First-principles data

lithium strontium silver hydride LiSr2AgH6 (No. 123) / r2SCAN / net magnetic moment per f.u.: 0.00 μB
Nb2VN3 (Immm) / PBE (remark: another spin order may be lower) / net magnetic moment per f.u.: 1.01 μB
strontium niobium nitride SrNb2N4 (No. 62) / HSE06 / net magnetic moment per f.u.: 0.00 μB
ThRu2Si2 (I4/mmm) / r2SCAN+rVV10 / net magnetic moment per f.u.: 0.00 μB
intermetallic MnRhPdIn (No. 119) / r2SCAN / net magnetic moment per f.u.: 0.00 μB
strontium calcium vanadium oxide SrCaVO4 (No. 107) / PBEsol (remark: other calculations of this phase find no net moment) / net magnetic moment per f.u.: 0.83 μB
Y2HgSe2S2 (No. 164) / r2SCAN+rVV10 / net magnetic moment per f.u.: 0.00 μB
La4Ac2TlIn (I4/mmm) / r2SCAN+rVV10 / net magnetic moment per f.u.: 0.00 μB
Mg2GeSiAs4 (No. 82) / r2SCAN / net magnetic moment per f.u.: 0.00 μB
U2AsN2 (No. 164) / TM / net magnetic moment per f.u.: 2.92 μB
Mn2OsSn (F-43m) / HSE06 (remark: another spin order may be lower) / net magnetic moment per f.u.: 8.07 μB
actinium vanadium oxide AcVO3 (No. 140) / r2SCAN / net magnetic moment per f.u.: 0.00 μB
lithium cobalt fluoride LiCo2F6 (No. 149) / r2SCAN+U / net magnetic moment per f.u.: 1.00 μB
γ-LiV2O5 / r2SCAN+U / net magnetic moment per f.u.: 0.00 μB
FeSn(BO3)2 (No. 148) / r2SCAN+U / net magnetic moment per f.u.: 0.00 μB
CaY2SnC (P4/mmm) / r2SCAN / net magnetic moment per f.u.: 0.00 μB